DFT results

Compound & Symmetry & System & Theory & Remark & Drude plasma energy (along c) [eV] & Resistivity times mean free path, ρλ (along c) [10⁻¹⁶ Ω m²] \\
\hline
Ir1 Mo1 Ni1 Zn1 & I-4m2 & on the lattice of TaIrNiZn & DFT (PBEsol) & doubtful & 2.801 & 15.37 \\